## Sc₇V₉O₂₄ (No. 1)
r2SCAN+U results
calculated Kane parameter E_p for the transition across the lowest direct bandgap: 0.01 eV
calculated absorption onset relative to the band gap: 0.17 eV
Δn(589 nm): 0.068
real refractive index (589 nm): 2.22